| Compound | Symmetry | Case | Theory | Seebeck coefficient (1e+18 cm⁻³ doping, 600 K) [μV/K] | Seebeck coefficient (1e+19 cm⁻³ doping, 600 K) [μV/K] | Seebeck coefficient (1e+20 cm⁻³ doping, 600 K) [μV/K] | Seebeck coefficient (1e+21 cm⁻³ doping, 600 K) [μV/K] |
|---|---|---|---|---|---|---|---|
| AlGeS | No. 166 | electron carriers | HSE06 + SOC | -638 | -445 | -251 | -95 |